Simulation summary

Within r2SCAN+rVV10, SiSe (R-3m) is found to have a net moment per formula unit of 0.00 μB. Within r2SCAN+U, Co5F12 (P2/m) (remark: the magnetic order is undecided) is found to have a net magnetic moment of 1.00 μB/formula unit. Mn3AgAs (P-4m2) was studied in GGA-PBEsol, where its net magnetic moment equals 0.00 μB per formula unit. perovskite KCuF3 (I4/mcm) was studied in r2SCAN+rVV10, where its total magnetic moment per formula unit equals 0.00 μB. Within r²SCAN, Cu2HfO3 (C2) is found to have a total spin moment of 0.00 μB per formula unit. SrGe2O5 (Pbam) was studied in HSE, where its total magnetic moment per formula unit equals 0.00 Bohr magnetons. Within PBEsol+SOC, FeGe2 (I4/mcm) (remark: other calculations of this phase find no net moment) is found to have a total magnetic moment per formula unit of 1.21 Bohr magnetons. Within r²SCAN, NiMnTi2N4 (Pmmn) is found to have a total magnetic moment per formula unit of 0.00 Bohr magnetons. Lu2CBr2 (R-3m) was studied in r2SCAN+rVV10, where its total magnetic moment per formula unit equals 0.00 μB. Sm2Fe5Co12C (C2/m) was studied in r²SCAN (remark: 4f moments left out), where its magnetic moment per formula unit equals 32.73 μB. MnZn8 (I4/mmm) was studied in r²SCAN, where its M_tot equals 0.00 μB per formula unit. MgAg2Cd (Fm-3m) was studied in r²SCAN, where its total magnetic moment per formula unit equals 0.00 μB.